Formula, Space group, Functional, Remark, Result
ordered ZnS0.25Se0.5Te0.25, #8, SevenNet-0 (machine-learned potential), -, conventional cell volume 386.5 Å³; number of atoms in the cell 16
orthorhombic InVO4, -, PBE+U, -, unit cell volume 340.1 Å³; number of atoms in the cell 24; volume per atom 14.17 Å³
ordered CuSn0.5Si0.5Se2, #40, DFT (r2SCAN), -, unit cell volume 808.0 Å³; number of atoms in the cell 32; volume per atom 25.25 Å³
Pa3C4, I-43d, DFT (r2SCAN), -, cell volume V 415.5 Å³; number of formula units Z 4
Sr3P2O, #127, DFT (r2SCAN), -, volume of the conventional unit cell (12 atoms) 272.9 Å³
CsScTe2, #40, DFT-PBEsol, -, unit cell volume (16 atoms) 761.6 Å³
YNbFe2, P4/mmm, DFT (r2SCAN), -, conventional cell volume (4 atoms) 71.80 Å³; volume per atom 17.95 Å³
WSiO4, #65, PET-OMat-S (machine-learned potential), -, unit cell volume (12 atoms) 120.6 Å³
Hf2N2Se, #164, TPSS, -, unit cell volume 75.09 Å³; number of formula units Z 1
Sc4AgCu2Ga, #166, r2SCAN+D3(BJ), -, unit cell volume (hexagonal axes) 427.5 Å³; number of atoms in the cell 24
Sc3Mn2Pd, #123, SevenNet-0 (machine-learned potential), doubtful: it relaxed to a cell whose proportions differ from the given one's by over 8%, unit-cell volume (Z = 1) 102.5 Å³
Tl2O, #194, r2SCAN+rVV10, -, unit cell volume 134.8 Å³; number of formula units Z 2
Pb5ZnS5Se, #3, PET-OMAD-S (machine-learned potential), -, conventional cell volume 309.8 Å³; number of atoms in the cell 12
ordered Nb0.5Ta0.5Al2, #74, MACE-MPA-0 (machine-learned potential), -, unit cell volume (24 atoms) 386.2 Å³
Sr2PdMgO4, #123, SevenNet-0 (machine-learned potential), -, unit cell volume 145.2 Å³; number of formula units Z 1; volume per atom 18.15 Å³
Mg15HgZn16S32, #119, r2SCANh, -, unit cell volume 2707 Å³; number of formula units Z 2
Fe2Co3Ni3, #47, MEAM (force field), -, volume of the unit cell 90.16 Å³; number of formula units Z 1
ZnCd3O4, #215, PET-OMat-S (machine-learned potential), -, unit-cell volume 126.1 Å³; number of formula units Z 1
Na2HgF4, C2/m, SevenNet-0 (machine-learned potential), -, volume of the unit cell 219.6 Å³; number of atoms in the cell 14
Ca2Sc4SiSe5, #10, DFT (r2SCAN), -, cell volume (12 atoms) 265.3 Å³; volume per atom 22.11 Å³
Mo2N, #166, PET-OMAD-S (machine-learned potential), -, "cell volume V (hexagonal axes, 9 atoms) 104.7 Å³"
HfV2C2, Immm, MS-B86bl, -, volume of the unit cell (10 atoms) 120.6 Å³
MgRh3B4, #176, DFT (r2SCAN), -, cell volume V 165.4 Å³; number of atoms in the cell 16
BaPd2CSe, #99, PET-MAD-S 1.6 (machine-learned potential), -, conventional cell volume 99.37 Å³; number of atoms in the cell 5